crystal & space group & system & method & remark & result \\
\hline
Pd$_3$Se (001) surface & Cmcm & - & r2SCAN & - & vacuum work function 4.72 eV \\
MnInF$_3$ (001) surface & P$\bar{1}$ & In termination above F & r2SCAN+U+rVV10 & - & outward relaxation of surface In atoms relative to the slab center 0.05 angstrom \\
Ac(CN$_2$)F & Cmcm & - & r2SCAN & - & energy separation between the two highest valence bands 0.38 eV \\
FeCo$_3$Ag & Cmcm & constrained to the FePd$_3$Ag lattice & PBEsol & - & computed band gap 0.00 eV \\
Zn$_3$SeS$_2$ & Cc & Ni replacing Zn, Wyckoff site 4a, x = 0.02, y = 0.41, z = 0.01 & HSE06 & - & E(−/0) - E$_{VBM}$ 2.11 eV; E$_{CBM}$ - E(−/0) 0.88 eV \\
NaHg$_2$AlS$_4$ & I$\bar{4}$2m & - & SCAN & doubtful: it includes the strain energy of another functional's geometry & enthalpy of formation -0.79 eV/atom \\
LiTiSn(PO$_4$)$_3$ & R3c & Mössbauer signal from 119Sn nuclei & r2SCAN & - & tin isomer shift referenced to SnO$_2$ or CaSnO$_3$ -0.36 mm/s; tin quadrupole splitting Δ -0.09 mm/s; EFG V$_{zz}$ (Sn) 1.11 ×10²¹ V/m²; EFG asymmetry parameter η at the Sn site 0.00 \\
Pb$_3$TiO$_6$ & Cmc2$_1$ & electron transport & r2SCAN + SOC & - & S (300 K, doping 1e+18 cm⁻³) -448 uV/K; S (300 K, doping 1e+19 cm⁻³) -256 uV/K; S (300 K, doping 1e+20 cm⁻³) -101 uV/K; S (300 K, doping 1e+21 cm⁻³) -34 uV/K \\
I4/mmm TiAl$_3$ (001)/Fd$\bar{3}$m ZnRh$_2$O$_4$ (100) & - & - & r2SCAN+rVV10 & this method failed a lab check: work of separation & W$_{sep}$ 5.34 J/m² \\
2-MnP$_4$ & - & electron transport & HSE06 + SOC & - & S (900 K, doping 1e+18 cm⁻³) -729 uV/K; S (900 K, doping 1e+19 cm⁻³) -532 uV/K; S (900 K, doping 1e+20 cm⁻³) -340 uV/K; S (900 K, doping 1e+21 cm⁻³) -178 uV/K \\
HfZrCS & P6$_3$mc & - & r2SCAN & - & width of the hyperbolic region 0.00 eV; average interband dielectric loss factor ε″ over the 800–2500 nm band 34 \\
BaSrSn & F-43m & - & r2SCAN & - & CBM effective mass 0.97 m₀ \\
Y$_8$InSn$_5$ & I$\bar{4}$ & - & r2SCAN & - & Y 4d orbital occupancy per atom 1.9; Y 4d-band center vs. E$_F$ (occupied states) -1.61 eV; In 5s orbital occupancy per atom 1.2; In 5s-band center vs. E$_F$ (occupied states) -5.32 eV; In 5p orbital occupancy per atom 2.6; In 5p-band center vs. E$_F$ (occupied states) -1.11 eV \\
YGaIrO$_6$ & P$\bar{3}$1c & - & r2SCAN & - & valence-band hole effective mass within the ab plane 2.5 m₀; effective mass of holes in the c direction 2.9 m₀ \\
hörnesite (Mg$_3$(AsO$_4$)$_2$·8H$_2$O) & - & - & r2SCAN+rVV10 & - & computed lowest direct bandgap 5.06 eV \\
IrAsP & P2$_1$ & - & r2SCAN & - & nonpolar reference energy per atom above the polar state 576 meV atom⁻¹ \\
Ba$_6$Sb$_2$I$_3$Cl & C2/m & - & r2SCAN+rVV10 & - & V/N 41.6 Å³ per atom \\
ordered Pt$_3$In$_{0.5}$Ga$_{0.5}$ & P4/mmm & - & r2SCAN & - & N(E$_F$) 0.76 per eV per atom \\
R$\bar{3}$m Ba$_3$V$_2$O$_8$ (01$\bar{1}$2)/P$\bar{4}$m2 AlInP$_2$ (100) [zincblende (110)] junction & - & - & r2SCAN+rVV10 with HSE06 band edges & - & VBO (Ba$_3$V$_2$O$_8$ − AlInP$_2$) -3.30 eV; CBO (Ba$_3$V$_2$O$_8$ − AlInP$_2$) -0.14 eV \\
Rb3PuBr6 & P21/c & - & r2SCAN+U & - & E above hull 14 meV atom⁻¹; mass density 4.00 g/cm³ \\
Ag$_2$HfZn$_3$ & P4/mmm & - & optB86b-vdW & - & computed band gap 0.00 eV \\
Fm$\bar{3}$m Co$_2$MnGe (100) on Pnma CaZrO$_3$ (010) & - & - & r2SCAN+rVV10 with HSE06 band edges & this method failed a lab check: a barrier's change between two metals on one substrate & electron Schottky barrier 2.14 eV; hole Schottky barrier 3.49 eV \\
In6TeO12 & R-3 & O vacancy, site 18f at 0.02 0.22 0.4 & r2SCAN with HSE06 band edges & further charges may be stable & E(0/2+) - E$_{VBM}$ 2.79 eV; E$_{CBM}$ - E(0/2+) 0.08 eV \\
Fm$\bar{3}$m Ag (111)/R$\bar{3}$m YOF (0001) & - & - & r2SCAN+rVV10 & - & shortest interfacial contact distance 2.69 angstrom; interface dipole (ID) 0.594 eV \\
Ga4SnSe7 & Pc & - & r2SCAN+rVV10 & - & EFG V$_{zz}$ (Sn) -13.3 ×10²¹ V/m²; EFG asymmetry parameter η at the Sn site 0.46 \\
Cs$_2$KMnI$_6$ & P$\bar{3}$m1 & - & HSE06 & - & computed band gap in one spin channel 3.95 eV \\
mu-Nb$_7$Fe$_6$ & - & - & r2SCAN+rVV10 & - & computed band gap 0.00 eV \\
Bi$_2$GeSe$_4$ & R3m & at a temperature of 300 K & r2SCAN+rVV10 & - & v$_{median}$ of heat carriers along the axis of smallest κ 0.77 km s⁻¹; κ-weighted median phonon lifetime for transport along the least conductive direction 36 ps \\
InGa$_2$BP$_4$ & R3m & +1% equibiaxial strain in (0001), other strain components zero & HISS & - & computed minimum direct band gap 1.226 eV; energy relative to the unstrained structure 2.663 meV atom⁻¹; average in-plane stress (σ$_{xx}$ + σ$_{yy}$)/2 (tensile > 0) 2.189 GPa \\
Ni$_3$Se$_4$O$_{10}$Cl$_2$ & C2/m & - & r2SCAN+U shifted to the HSE06 gap & - & n$_∞$ 1.93; electronic part of the relative permittivity (ε$_{el}$) 3.73; n(589 nm) 1.97; birefringence Δn at long wavelengths 0.179; double refraction for 589 nm light 0.198; V$_d$ 31 \\
Ca$_2$Ni$_3$PtSb$_4$ & P$\bar{4}$m2 & - & HSE06 & - & computed band gap 0.00 eV \\
Mg$_2$RhAu$_6$ & C2/m & - & r2SCAN & - & interband ε$_2$ at 3 eV 8.6; interband ε$_2$ at 5 eV 5.5 \\